According to PBEsol, hexagonal Co5Mo (space group No. 189) has a total spin moment per formula unit of 3.74 μB. According to PBEsol+SOC, orthorhombic Ca3GdNP2 (space group No. 71) (remark: another spin order may be lower) has a total spin moment per formula unit of 6.95 μB. According to rSCAN, hexagonal CoCu3 (space group No. 187) (remark: other calculations of this phase find no net moment) has a total spin moment per formula unit of 1.84 μB. According to r2SCAN+rVV10, hexagonal AgTaTe2 (space group No. 186) has a total spin moment per formula unit of 0.00 μB. At the PBEsol level, tetragonal IrNiO6Sr2 (space group No. 87) (remark: other calculations of this phase find no net moment) shows a total spin moment per formula unit of 4.73 μB. At the r2SCAN level, Ba2PdHfO6 (space group Fm-3m) shows a total spin moment per formula unit of 0.00 μB. At the HSE06+D3 level, LaF3 (space group P63/mmc) shows a total spin moment per formula unit of 0.00 μB. According to PBEsol, orthorhombic CoFe2Ni (space group No. 51) (remark: another spin order may be lower) has a total spin moment per formula unit of 6.93 μB. At the HSE06 level, MAX-phase CGeV2 shows a total spin moment per formula unit of 0.17 μB. At the r2SCAN level, cubic MoSi (space group No. 198) shows a total spin moment per formula unit of 0.00 μB. According to r2SCAN, monoclinic Ca3S5Sn (space group No. 12) has a total spin moment per formula unit of 0.00 μB. At the LAK level, PdPtNi2 (space group Cmmm) shows a total spin moment per formula unit of 2.56 μB. At the r2SCAN level, Ni4SiB (space group Pnma) shows a total spin moment per formula unit of 0.00 μB. At the MS2 level, honeycomb sodium iridate shows a total spin moment per formula unit of 1.00 μB. According to r2SCAN, 3C-aluminum nitride has a total spin moment per formula unit of 0.00 μB. According to r2SCAN, trigonal Co7CuNbTa3 (space group No. 156) (remark: another spin order may be lower) has a total spin moment per formula unit of 9.91 μB.